Task: estimate the r2SCAN+rVV10 result for orthorhombic BaZn2Sb2 [Pnma].
Answer: rms displacement of Sb along the a axis at 298 K 0.111 Å, b-axis RMS displacement of Sb at 298 K 0.107 Å and square root of the c-axis mean-square displacement (MSD) of Sb at 298 K 0.101 Å